{"compound": "tetragonal ZrTiSb", "space_group": "P4/nmm, No. 129", "method": "r2SCAN+D3(BJ)-ATM", "cell volume V (Z = 2) [Å³]": 121.8}
{"compound": "MoPb2", "space_group": "P6222", "method": "MACE-MPA-0 (machine-learned potential)", "unit-cell volume (9 atoms) [Å³]": 203.0}
{"compound": "MnNb4", "space_group": "C2/m", "method": "PBEsol", "unit-cell volume (10 atoms) [Å³]": 160.7}
{"compound": "trigonal HfTaMoC3", "space_group": "P-3m1, No. 164", "method": "PBEsol", "cell volume V [Å³]": 133.2, "number of atoms in the cell": 12}
{"compound": "Hg2GeSe4", "space_group": "I-4", "method": "LDA", "unit cell volume [Å³]": 351.1, "number of formula units Z": 2}
{"compound": "WCo", "space_group": "P63/mmc", "method": "r2SCAN", "cell volume V [Å³]": 155.2, "number of formula units Z": 6}
{"compound": "hexagonal TlBi2", "space_group": "P6/mmm, No. 191", "method": "revPBE", "cell volume [Å³]": 100.1, "number of formula units Z": 1}
{"compound": "VGaCo2", "space_group": "P4/mmm", "method": "PBEsol", "unit cell volume [Å³]": 46.07, "number of formula units Z": 1}
{"compound": "orthorhombic Mo4Co2NiRu", "space_group": "Pmm2, No. 25", "method": "SevenNet-0 (machine-learned potential)", "cell volume V [Å³]": 216.6, "number of atoms in the cell": 16, "volume per atom [Å³]": 13.54}
{"compound": "tetragonal Mn2Co3Ni5", "space_group": "P4/mmm, No. 123", "method": "PBEsol", "unit-cell volume [Å³]": 104.8, "number of atoms in the cell": 10, "volume per atom [Å³]": 10.48}
{"compound": "monoclinic Ni12Sn3Te2", "space_group": "C2/m, No. 12", "method": "r2SCAN", "unit-cell volume [Å³]": 945.2, "number of atoms in the cell": 68}
{"compound": "tetragonal CsNaMg2As2", "space_group": "P4mm, No. 99", "method": "optB88-vdW", "cell volume V [Å³]": 172.5, "number of atoms in the cell": 6}
{"compound": "tetragonal Ru2Al3", "space_group": "I4/mmm, No. 139", "method": "r2SCAN", "cell volume V (Z = 2) [Å³]": 135.1}
{"compound": "cubic NbTiMo2", "space_group": "Fm-3m, No. 225", "method": "r2SCAN", "unit cell volume [Å³]": 258.8, "number of formula units Z": 4}
{"compound": "trigonal Ga5AlP3As3", "space_group": "P3m1, No. 156", "method": "r2SCAN", "unit-cell volume [Å³]": 258.3, "number of formula units Z": 1}
{"compound": "zinc-blende CdS", "method": "Stillinger-Weber (force field)", "unit cell volume [Å³]": 198.7, "number of formula units Z": 4}
{"compound": "rhombohedral Rb4Ag13", "space_group": "R-3m, No. 166", "method": "r2SCAN+rVV10", "cell volume V (hexagonal axes, Z = 3) [Å³]": 1264, "volume per atom [Å³]": 24.78}
{"compound": "tetragonal KScNb2O6", "space_group": "P4/mmm, No. 123", "method": "MACE-MPA-0 (machine-learned potential)", "unit-cell volume (10 atoms) [Å³]": 130.1}
{"compound": "Ti3Ga3Al2", "space_group": "Pmmm", "method": "r2SCAN", "conventional cell volume (8 atoms) [Å³]": 124.6}
{"compound": "rhombohedral CsBr3", "space_group": "R-3m, No. 166", "method": "MACE-MPA-0 (machine-learned potential)", "unit cell volume (hexagonal axes, 12 atoms) [Å³]": 718.8}
{"compound": "trigonal AlNO4", "space_group": "P3221, No. 154", "method": "SevenNet-l3i5 (machine-learned potential)", "unit cell volume [Å³]": 192.7, "number of formula units Z": 3, "volume per atom [Å³]": 10.70}
{"compound": "tetragonal SbI2", "space_group": "I4/mmm, No. 139", "method": "vdW-DF-cx", "conventional cell volume [Å³]": 191.9, "number of atoms in the cell": 6}
{"compound": "Nb2MoB6", "space_group": "P6/mmm", "method": "r2SCAN", "volume of the conventional unit cell (9 atoms) [Å³]": 81.72, "volume per atom [Å³]": 9.080}
{"compound": "CsPbCl3", "space_group": "I4/mcm", "method": "PET-OMat-S (machine-learned potential)", "cell volume [Å³]": 734.3, "number of formula units Z": 4}